triclinic C10H20CdN10O10 (P-1, No. 2)
functional: r2SCAN+rVV10 shifted to the HSE06 gap
589 nm refractive index along an indicatrix axis inclined at 7° to a: 1.48
refractive index at 589 nm in a direction 23° from the b axis: 1.82
index of refraction at 589 nm for light polarized 32° from the c-axis: 1.86

orthorhombic PbAlO4B (Pnma, No. 62)
functional: SCAN
shear modulus (isotropic average): 58.0 GPa
Young's modulus (isotropic average): 144 GPa
isotropic Poisson's ratio: 0.239
elastic modulus C11: 102 GPa
elastic modulus C12: 33.1 GPa
elastic modulus C13: 89.5 GPa